Calculated properties

Compound, Space group, Method, Result
TlCa2SbTe4, No. 65, r²SCAN+rVV10, frequency of the lowest-lying optic mode at the zone centre 38 cm-1; ω_max(Γ) with LO–TO splitting 196 cm-1
PbLa2S4, Pnma, r²SCAN+rVV10, frequency of the lowest-lying optic mode at the zone centre -19 cm-1; ω_max(Γ) with LO–TO splitting 317 cm-1
Li2SO4, No. 87, r²SCAN+rVV10, frequency of the lowest-lying optic mode at the zone centre 80 cm-1; ω_max(Γ) with LO–TO splitting 1218 cm-1
Ga2TeSe4, No. 87, r²SCAN+rVV10, frequency of the lowest-lying optic mode at the zone centre 84 cm-1; ω_max(Γ) with LO–TO splitting 289 cm-1
KNaP2O6, No. 1, r²SCAN+rVV10, frequency of the lowest-lying optic mode at the zone centre 75 cm-1; ω_max(Γ) with LO–TO splitting 1339 cm-1
GaPO4, C2221, r²SCAN+rVV10, frequency of the lowest-lying optic mode at the zone centre 71 cm-1; ω_max(Γ) with LO–TO splitting 1207 cm-1
Sn2GeBr6, No. 166, r²SCAN+rVV10, frequency of the lowest-lying optic mode at the zone centre -52 cm-1; ω_max(Γ) with LO–TO splitting 191 cm-1
PbMgF6, R-3, r²SCAN+rVV10, frequency of the lowest-lying optic mode at the zone centre 126 cm-1; ω_max(Γ) with LO–TO splitting 613 cm-1
TaO2I, No. 63, r²SCAN+rVV10, frequency of the lowest-lying optic mode at the zone centre 37 cm-1
Cs3TlV2O6F2, P-3m1, r²SCAN+rVV10, frequency of the lowest-lying optic mode at the zone centre -24 cm-1; highest Γ-point phonon frequency without LO–TO splitting 914 cm-1
YTeI, No. 59, r²SCAN+rVV10, frequency of the lowest-lying optic mode at the zone centre 43 cm-1; ω_max(Γ) with LO–TO splitting 211 cm-1
rock-salt TlBr, -, r²SCAN+rVV10, frequency of the lowest-lying optic mode at the zone centre 64 cm-1; ω_max(Γ) with LO–TO splitting 115 cm-1; mean infrared-active phonon frequency 64 cm-1
BiPSe2S2, No. 2, r²SCAN+D4, frequency of the lowest-lying optic mode at the zone centre 39 cm-1; ω_max(Γ) with LO–TO splitting 570 cm-1
HgInTeCl3, No. 11, r²SCAN+rVV10, frequency of the lowest-lying optic mode at the zone centre 28 cm-1; ω_max(Γ) with LO–TO splitting 291 cm-1
LiAsTe2, No. 9, r²SCAN+rVV10, frequency of the lowest-lying optic mode at the zone centre 48 cm-1; ω_max(Γ) with LO–TO splitting 239 cm-1
KCuZrS3, No. 63, r²SCAN+rVV10, frequency of the lowest-lying optic mode at the zone centre 66 cm-1; ω_max(Γ) with LO–TO splitting 344 cm-1; mean infrared-active phonon frequency 103 cm-1
double perovskite Cs2NaInF6, -, r²SCAN+rVV10, frequency of the lowest-lying optic mode at the zone centre 79 cm-1; ω_max(Γ) with LO–TO splitting 487 cm-1
BrF3, No. 19, r²SCAN+rVV10, frequency of the lowest-lying optic mode at the zone centre 41 cm-1; ω_max(Γ) with LO–TO splitting 658 cm-1
LiY3SiSe6S, No. 173, r²SCAN+rVV10, frequency of the lowest-lying optic mode at the zone centre 48 cm-1; ω_max(Γ) with LO–TO splitting 528 cm-1; mean infrared-active phonon frequency 124 cm-1
K4BeSb2, R-3m, r²SCAN+rVV10, frequency of the lowest-lying optic mode at the zone centre 28 cm-1; ω_max(Γ) with LO–TO splitting 736 cm-1
K2SiSb2, Ibam, r²SCAN+rVV10, frequency of the lowest-lying optic mode at the zone centre 51 cm-1; ω_max(Γ) with LO–TO splitting 366 cm-1
Cs2HfP2, Ibam, r²SCAN+rVV10, frequency of the lowest-lying optic mode at the zone centre 41 cm-1; ω_max(Γ) with LO–TO splitting 350 cm-1
SbSeI, P3m1, r²SCAN+rVV10, frequency of the lowest-lying optic mode at the zone centre 67 cm-1; ω_max(Γ) with LO–TO splitting 202 cm-1; mean infrared-active phonon frequency 73 cm-1
BiSbSe2S, Pnma, r²SCAN+rVV10, frequency of the lowest-lying optic mode at the zone centre 16 cm-1; ω_max(Γ) with LO–TO splitting 323 cm-1; mean infrared-active phonon frequency 62 cm-1